Calculated properties

We ran DFT-r2SCAN on LiBa3Ta2O5(BO3)2F (space group Amm2) and found that its bulk modulus is 112 GPa.
When Ce3EuO4Cl4 (space group Pmm2) is calculated with r2SCAN+U, the formation enthalpy is -3.41 eV atom⁻¹.
When Ca8IrPt2 (space group Cm) is calculated with DFT-r2SCAN, the DOS at EF with SOC is 0.43 per eV per atom and the cohesive energy Ec including the spin-orbit interaction is 3.51 eV atom⁻¹.
We ran r2SCAN+rVV10 on Mn2PS6 (space group P-31m) and found that its separation of the two highest valence bands in the VBM spin channel is 0.54 eV.